Simulation summary

crystal; symmetry; method; CIE L*; a* (CIELAB colour); b* (CIELAB color); CIELAB chroma
ZnAg3Y2; Fmmm; r²SCAN; 87; -3; 20; 21
ScHfPd2; P4/mmm; r²SCAN; 75; 6; 33; 33
Fe2YbGe2; I4/mmm; r²SCAN; 74; -1; 11; 11
SnHf3CN; P-3m1; r²SCAN; 80; 0.00; 5; 5
AlIn2Mg5; I4/mmm; r²SCAN; 95; -1; 1; 1
TlRb2Sb2; C2/m; r2SCAN+rVV10; 62; 0.00; -4; 4
monoclinic Nb6C5; -; r²SCAN; 81; 0.00; 6; 6
ScPt7P2; I4/mmm; r²SCAN; 79; 2; 0.00; 2